DFT results

Compound, Space group, Case, Functional, Remark, Result
Al₂NY₆, Fm3̄m, -, r2SCAN meta-GGA, -, calculated band gap Eg 0.00 eV
FeAuTe4, C2/m, -, r2SCAN+rVV10, -, magnitude of the spin contribution to the iron magnetic moment in the presence of SOC 2.83 μB; spin contribution to the total magnetic moment with SOC 2.62 μB per formula unit
a-La₄₀O₆₀, -, "carbon on the oxygen site, site-to-site average", HSE06 hybrid DFT, this method failed its lab check; a learned potential made the glass; often metastable, ε(0/1-) − Ev 3.56 eV; Ec − ε(0/1-) 1.21 eV
Cl₂O₇Sm₂Ta₂, C2/m, "(100) facet, top layer Cl (out of OCl), then Sm, O (out of OCl) and O, from the bulk band edges", HSE06 hybrid DFT, 4f levels left out, surface ionisation energy 8.77 eV
Lu₂O₄Zn, C2/m, "(001) facet, top layer O, then Lu", r2SCAN meta-GGA, -, outward relaxation of surface O atoms relative to the slab center -0.07 Å
sulphur, P3₁21, -, r2SCAN+rVV10, -, mean atoms-in-molecules (AIM) basin volume for S 24.8 Å^3
Ca₂Hf₃O₈, C2/m, interstitial copper, "the study of a defect (r2SCAN, against HSE06's band edges)", -, ΔEf of the defect at midgap under optimal growth conditions for its formation 1.52 eV; interstitial formation energy at mid-gap (elemental reference) 1.52 eV
BaInP, P4/nmm, "(100) facet, slab thickness = 11.3 Å", r2SCAN meta-GGA, -, work function 3.27 eV
Lu2Si2O7, C2/m, "temperature: 300, mass of: Lu, mass: 26.0", "Boltzmann equation in the hybrid HSE06, with Lu's mass set to 26", -, "relative coherence contribution to the lattice thermal conductivity at 300 K (BTE, HSE06, mass of one element modified) 3.62 %; four-phonon scattering fraction for heat-carrying phonons at 300 K (BTE, HSE06, one element's mass changed) 12.3 %; phonon mean free path at 50% cumulative lattice thermal conductivity at 300 K (BTE, HSE06, one element's mass changed) 35.6 nm; a-axis lattice thermal conductivity at 300 K (BTE, HSE06, atomic mass of one element modified) 14.26 W m-1 K-1; b-axis lattice thermal conductivity κ_lat at 300 K with mass substitution on one element (HSE06, phonon BTE) 11.35 W m-1 K-1; c-axis κL at 300 K (HSE06, phonon BTE, one element's mass modified) 13.65 W m-1 K-1"
GeTi₃Zn₂, P4/mmm, -, r2SCAN meta-GGA, -, electronic DOS in a window of about ±0.2 eV centered on the Fermi energy 0.652 states/eV per atom; spin polarization P close to the Fermi level 4.04 %; maximum local spin moment 0.914 μB; direction-averaged ωp 4.154 eV; intraband plasma frequency ωp (E ∥ ab) 4.736 eV; unscreened plasma frequency along c 2.630 eV
Br₆GeMgRb₂, Fm3̄m, -, r2SCAN+rVV10, -, frequency of the uppermost Br NQR line 85.1 MHz
MgAu8Ge2, C2/m, -, r2SCAN meta-GGA, -, CIE L* 88; a* coordinate in CIELAB color space 0.00; b* value 5; CIELAB chroma C* 5
Co₂La₈Ni, Cm, -, r2SCAN meta-GGA, -, average net Bader charge per La atom 0.61 e; average net Bader charge per Co atom -1.64 e; average net Bader charge per Ni atom -1.60 e
Cr₄Fe₈Y, I4/mmm, -, r2SCAN meta-GGA, -, Fermi-level DOS projected onto Y 4d orbitals (per eV per Y atom) 0.42; Fermi-level DOS projected onto Cr 3d orbitals (per eV per Cr atom) 0.96; Fermi-level DOS projected onto Fe 3d orbitals (per eV per Fe atom) 0.51
FeSc(AsO4)2, I-4m2, -, HSE06 hybrid DFT, -, calculated band gap Eg 3.87 eV
Al₂CrS₄, P1̄, -, r2SCAN meta-GGA, -, average net Bader charge per Al atom 2.37 e; average net Bader charge per Cr atom 1.24 e; average net Bader charge per S atom -1.50 e